DFT (PBEsol) gives NaO3 (space group P2_1) (uniaxial [001] strain of +1%, laterally clamped) (remark: without LO-TO splitting) a highest-frequency Γ mode without LO–TO splitting of 1066 1/cm.

DFT (r2SCAN) gives Na2CuAsS4 (space group I-42m) (on the lattice of Na2CuSbS4) (remark: without LO-TO splitting) a highest-frequency Γ mode without LO–TO splitting of 357 1/cm.